Simulation summary

1. SrRu2Ge2 (space group I4/mmm), (101) surface, 7.9 Å film: PBEsol+DMFT electronic heat capacity coefficient γ 16.230 mJ/(mol K²)
2. V₂NbC (space group Cmcm): r²SCAN energy above hull 27 meV/atom, cohesive energy 6.27 eV/atom, states at Fermi level 0.43 per eV per atom, unenhanced Sommerfeld coefficient 4.04 mJ/(mol K²), density 7.25 g/cm³
3. La₅Ge₃C (space group P6₃/mcm): r²SCAN energy above hull 97 meV/atom, cohesive energy 5.05 eV/atom, states at Fermi level 0.96 per eV per atom, unenhanced Sommerfeld coefficient 20.43 mJ/(mol K²), density 6.23 g/cm³
4. GaCsS₂-mC16 (space group C2/c): r²SCAN+rVV10 isochoric heat capacity (50 K) 40.0 J/(mol K), isochoric heat capacity (100 K) 62.8 J/(mol K), isochoric heat capacity (200 K) 84.4 J/(mol K), isochoric heat capacity (298 K) 92.0 J/(mol K), isochoric heat capacity (600 K) 97.6 J/(mol K), isochoric heat capacity (1000 K) 99.2 J/(mol K)
5. BiLuO₃ (space group Pnma): r²SCAN vibrational entropy (50 K) 15.0 J/(mol K), vibrational entropy (100 K) 43.5 J/(mol K), vibrational entropy (200 K) 94.5 J/(mol K), vibrational entropy (298 K) 134.0 J/(mol K), vibrational entropy (600 K) 213.5 J/(mol K), vibrational entropy (1000 K) 275.5 J/(mol K)
6. Pt₂IrB₂ (space group C2/m): r²SCAN energy above hull 75 meV/atom, cohesive energy 6.37 eV/atom, states at Fermi level 0.28 per eV per atom, unenhanced Sommerfeld coefficient 3.35 mJ/(mol K²), density 16.47 g/cm³, formation energy with spin-orbit coupling -0.169 eV/atom
7. ZnPtPdSc (space group F-43m): PBEsol+DMFT electronic heat capacity coefficient γ 4.916 mJ/(mol K²)
8. PaCr₂Tl₃Se₆ (space group C2/m): r²SCAN+rVV10 energy above hull 21 meV/atom, cohesive energy 4.02 eV/atom, states at Fermi level 0.48 per eV per atom, unenhanced Sommerfeld coefficient 13.6 mJ/(mol K²), density 7.75 g/cm³, formation energy with spin-orbit coupling -0.858 eV/atom
9. CuCOPF₆ (space group P2₁3): a learned potential, harmonic, on a structure that the potential relaxed and DFT didn't ratio of the lowest phonon gap's upper edge to its lower (1 if there is no gap) by a learned potential 1.32, zero-point energy by a learned potential 79.0 meV per atom, vibrational entropy at 298 K by a learned potential 253 J/(mol K)
10. Ag₂Zr₃Mg₂ (space group Cmmm): r²SCAN energy above hull 74 meV/atom, cohesive energy 3.79 eV/atom, states at Fermi level 0.62 per eV per atom, unenhanced Sommerfeld coefficient 10.29 mJ/(mol K²), density 5.96 g/cm³
11. HfCo₂Si₂ (space group I4/mmm), ε_biax = -3% in the (100) plane: PBEsol+DMFT electronic heat capacity coefficient γ 8.520 mJ/(mol K²)
12. BaSc2F8 (space group C2/m): r²SCAN vibrational entropy (50 K) 14 J/(mol K), vibrational entropy (100 K) 59 J/(mol K), vibrational entropy (200 K) 164 J/(mol K), vibrational entropy (298 K) 251 J/(mol K), vibrational entropy (600 K) 426 J/(mol K), vibrational entropy (1000 K) 562 J/(mol K)